Simulation summary

PbBi2Nb2O9 in I4/mmm; HSE06 hybrid DFT; unit cell volume (Z = 2) 376.3 Å³; volume per atom 13.44 Å³
Mn3Co in Immm; r2SCAN meta-GGA; volume of the unit cell (Z = 2) 103.4 Å³
C13H14N6O6 in P-1; r2SCAN+rVV10; cell volume 694.2 Å³; number of formula units Z 2
NiIr₂Ge₆ in P4/mbm; r2SCAN meta-GGA; cell volume (18 atoms) 289.3 Å³
La3Ta2N3O4 in I-4m2; r2SCAN meta-GGA; unit cell volume 339.3 Å³; number of atoms in the cell 24
Tl₂Ga₂S₃Te in P3m1; rVV10; conventional cell volume 224.8 Å³; number of atoms in the cell 8
AuCu3-type NdPt₃; PET-OMat-S (machine-learned potential); volume of the conventional unit cell (4 atoms) 73.90 Å³
Mg2STe in P3m1; r2SCAN meta-GGA; cell volume 222.1 Å³; number of atoms in the cell 8
NpMnB4 in Pbam; r2SCAN meta-GGA; volume of the unit cell (24 atoms) 238.6 Å³
Al₅Ta₂₄Se₄₉ in Pm; r2SCAN+D4; volume of the conventional unit cell 1873 Å³; number of formula units Z 1; volume per atom 24.01 Å³
NaFe₂S₃ in P2₁/m; r2SCAN meta-GGA; unit cell volume 270.1 Å³; number of formula units Z 2
CuNiPtS4 in Imma; r2SCAN meta-GGA; cell volume 468.4 Å³; number of formula units Z 4